Simulation summary

When Mn2OsAl3 [P4/mmm] is calculated with LDA (remark: another spin order may be lower), the total magnetic moment is 4.02 μB/formula unit.
We ran r²SCAN on Ba3ZnIr2O9 [P6_3/mmc] and found that its total magnetic moment is 0.00 μB/formula unit.
When Pb2RuBiO6 [P21/c] is calculated with vdW-DF2 (remark: not the ground state), the total magnetic moment is 2.96 μB/formula unit.
We ran r2SCAN+U on Na3Ni2ScO6 [C2/m] and found that its total magnetic moment is 0.00 μB/formula unit.